Simulation summary

Task: estimate the DFT (r2SCAN) result for CsBC7 in Pmmm.
Answer: total spin moment per formula unit 0.00 μB

Task: estimate the DFT (r2SCAN) result for FeCoCr4O8 in Imm2 (remark: another spin order may be lower).
Answer: total spin moment per formula unit 1.02 μB

Q: What does hybrid DFT (HSE06) give for MgMnBi2S4Cl2 in C2/m, no. 12 (remark: not the ground state)?
A: The total spin moment per formula unit is 5.0 μB.

Q: What does hybrid DFT (HSE06) give for MnAl intermetallic in Pm-3m, no. 221 (remark: another spin order may be lower)?
A: The total spin moment per formula unit is 3.47 μB.

Task: estimate the DFT (r2SCAN) result for CoNiBe2 in Fm-3m.
Answer: total spin moment per formula unit 0.00 μB

Q: What does DFT (r2SCAN) give for the strontium iodide SrI2 in Pbca, no. 61?
A: The total spin moment per formula unit is 0.00 μB.

Task: estimate the r²SCAN+rVV10 result for BaCaLuSn2Se in Pmmn, no. 59.
Answer: total spin moment per formula unit 0.00 μB

Q: What does DFT (r2SCAN) give for ScMn6Sn6 intermetallic in P6/mmm, no. 191?
A: The total spin moment per formula unit is 0.00 μB.

Q: What does DFT (r2SCAN) give for the barium manganese tantalum oxide Ba4MnTaO8 in Cmmm, no. 65?
A: The total spin moment per formula unit is 0.00 μB.

Task: estimate the DFT-PBE result for LiGeBO4 in I-4, no. 82.
Answer: total spin moment per formula unit 0.00 μB

Q: What does DFT (r2SCAN) give for Au8In2Al intermetallic in Immm, no. 71?
A: The total spin moment per formula unit is 0.00 μB.

Task: estimate the r²SCAN+U result for the cobalt oxide Co8O9 in Cm, no. 8.
Answer: total spin moment per formula unit 0.00 μB

Q: What does DFT (r2SCAN) give for β-SnWO4?
A: The total spin moment per formula unit is 0.00 μB.

Task: estimate the DFT (r2SCAN) result for Fe7Ir in P4/mmm.
Answer: total spin moment per formula unit 19.26 μB

Q: What does DFT (r2SCAN) give for the iron nitride Fe12N5 in P-31m, no. 162?
A: The total spin moment per formula unit is 16.80 μB.

Q: What does hybrid DFT (HSE06) give for RbNa2Ca2Nb5O16 in P4/mmm, no. 123?
A: The total spin moment per formula unit is 0.00 μB.